NiTe₂Se₂ in C2/m | r2SCAN+rVV10 | site-projected magnetic moment of Ni 0.25 μB
NaMgZnF₆ in P4₂nm | r²SCAN | site-projected magnetic moment of Zn 0.27 μB
KLi₄Cu₃F₁₂ in Im3̄ | r²SCAN | site-projected magnetic moment of Cu 0.52 μB | site-projected magnetic moment of F 0.04 μB
CoFeAlO₄ in P4₁ | r2SCAN+U | site-projected magnetic moment of Co -2.52 μB | site-projected magnetic moment of Fe 3.79 μB
Nb₄VMo in P3̄m1 | r²SCAN | site-projected magnetic moment of V 1.01 μB | site-projected magnetic moment of Mo -0.04 μB
NiMoF₆ in R3̄ | r2SCAN+U | site-projected magnetic moment of Ni 1.75 μB | site-projected magnetic moment of Mo -1.11 μB
TiMnFeAl in F4̄3m | r²SCAN | site-projected magnetic moment of Ti -1.00 μB | site-projected magnetic moment of Mn 3.27 μB | site-projected magnetic moment of Fe 2.33 μB | site-projected magnetic moment of Al -0.08 μB
LaNi₄Pd in Cmmm | r²SCAN | site-projected magnetic moment of La -0.08 μB | site-projected magnetic moment of Pd 0.11 μB
Li₂YbNb₂O₇ in Imm2 | r²SCAN | site-projected magnetic moment of Yb 0.29 μB
PbYbF₇ in P2₁ | r²SCAN | site-projected magnetic moment of Yb 0.98 μB
Ba₈Pd₃Cu in R3̄m | r2SCAN+rVV10 | site-projected magnetic moment of Cu -0.03 μB
Ca2PbCuF8 in P-1 | r2SCAN+U | site-projected magnetic moment of Cu 0.79 μB
CrPt6Sb in P4/mmm | r²SCAN | site-projected magnetic moment of Cr 3.31 μB
Na₃U₂PuS₆ in C2/m | r²SCAN | site-projected magnetic moment of U 2.49 μB | site-projected magnetic moment of Pu 4.91 μB
TiTa3(PO4)6 in P1 | r2SCAN+U | site-projected magnetic moment of Ti 0.72 μB
MnPd12Pt3 in P4/mmm | r²SCAN | site-projected magnetic moment of Mn 4.19 μB
Ni₅PdGa₂ in Pbam | r²SCAN | site-projected magnetic moment of Pd 0.08 μB
L12 TaCo3 in Pm-3m | r²SCAN | site-projected magnetic moment of Ta -0.29 μB | site-projected magnetic moment of Co 0.84 μB
Na₃PaTi₂Te₆ in C2/m | r2SCAN+rVV10 | site-projected magnetic moment of Pa 0.88 μB | site-projected magnetic moment of Ti 1.28 μB
MnNi₁₅Sb₄ in P4/mmm | r²SCAN | site-projected magnetic moment of Mn 3.66 μB
Ni₉RuAl₂ in P4/mmm | r²SCAN | site-projected magnetic moment of Ru 1.62 μB | site-projected magnetic moment of Al -0.03 μB
Y2CuFeO6 in P21/c | r2SCAN+U | site-projected magnetic moment of Cu -0.91 μB | site-projected magnetic moment of Fe 3.80 μB
Co₅Ru in Amm2 | r²SCAN | site-projected magnetic moment of Ru 0.50 μB
κ-Co₃AlC | r²SCAN | site-projected magnetic moment of Co 0.99 μB | site-projected magnetic moment of Al -0.05 μB